Simulation summary

compound & method & remark & hole barrier from the lower sheet into the upper [eV] \\
\hline
monolayer PtSeS stacked on monolayer PtTeSe & r2SCAN+rVV10 with HSE06 band edges & this method failed a lab check: barrier for holes & 0.978 \\